Simulation summary

We ran r2SCAN+DMFT at 600 K with a fixed double counting, paramagnetic on FeNi₇ [Fm3̄m] and found that its PM-state E_gap (DMFT) is 0.0 eV, its largest equal-time local moment ⟨m_z²⟩^(1/2) from dynamical mean-field theory (DMFT) is 2.82 Bohr magnetons and its largest long-time local moment (z component, paramagnetic DMFT) is 2.59 Bohr magnetons.

When Hf₃Ni₃Sb₄ [I4̄3d] is calculated with DD-r2SCANH with spin-orbit coupling, the calculated electronic band gap is 0.70 eV.

When AsMgRb [P4/nmm] is calculated with r2SCAN+rVV10, the volume per atom is 28.1 Å³ per atom.

We ran PBEsol+DMFT at 600 K with a fixed double counting on Co₃Ga₂Sn₂ [Immm] and found that its magnetic-ion share of the DMFT DOS at the gap edge where that share is smaller (0 if gapless or if a wide band sets the gap) is 0.00 %.